La6Ag2N [P2_1/c, No. 14] was studied in DFT (r2SCAN), where its E above hull equals 29 meV/atom, its cohesive energy per atom equals 4.24 eV/atom, its electronic DOS g(EF) equals 0.89 per eV per atom, its bare linear specific-heat coefficient γb equals 18.90 mJ/(mol K²) and its mass per unit volume equals 6.50 g cm⁻³. NiCl3 (nickel trichloride) [R-3c, No. 167] was studied in PBEsol+DMFT, where its electronic specific heat coefficient equals 13.344 mJ/(mol K²). Within DFT (r2SCAN), ZrAu3 [Pmmn, No. 59] is found to have a vibrational entropy at 50 K of 30.8 J/(mol K), a vibrational entropy at 100 K of 78.4 J/(mol K), a vibrational entropy at 200 K of 140.4 J/(mol K), a vibrational entropy at 298 K of 178.8 J/(mol K), a vibrational entropy at 600 K of 247.6 J/(mol K) and a vibrational entropy at 1000 K of 298.4 J/(mol K). NbMnB [Pmma, No. 51] was studied in DFT (r2SCAN), where its E above hull equals 76 meV/atom, its cohesive energy per atom equals 5.77 eV/atom, its electronic DOS g(EF) equals 0.53 per eV per atom, its bare linear specific-heat coefficient γb equals 3.78 mJ/(mol K²) and its mass per unit volume equals 7.65 g cm⁻³. Within PBEsol+DMFT, Mg6RhAg2 [P-3m1, No. 164] is found to have an electronic specific heat coefficient of 8.658 mJ/(mol K²). Y2Pd2Ag3 [C2/m, No. 12] was studied in DFT (r2SCAN), where its E above hull equals 30 meV/atom, its cohesive energy per atom equals 4.11 eV/atom, its electronic DOS g(EF) equals 0.43 per eV per atom, its bare linear specific-heat coefficient γb equals 7.07 mJ/(mol K²) and its mass per unit volume equals 8.37 g cm⁻³. Within a learned potential, harmonic, on a structure that the potential relaxed and DFT didn't, Dy2Pd2Ga [Immm] is found to have an upper-to-lower edge frequency ratio of the lowest phonon band gap (machine-learning potential, 1 if no gap) of 1.05, a zero-point energy from a machine-learned potential of 20.6 meV/atom and a S_vib (298 K, MLIP) of 215.0 J/(mol K). Within DFT (r2SCAN), TaCuAl2 [P4/mmm, No. 123] is found to have a lowest zone-centre optic mode frequency (negative when imaginary) of 130.9 cm^-1, an average linear thermal expansion coefficient at room temperature of 9.086 10⁻⁶/K, a macroscopic Grüneisen parameter at room temperature of 1.663, a heat capacity at constant pressure (300 K) of 91.68 J/(mol K) and a third-law entropy at 298.15 K of 110.28 J/(mol K).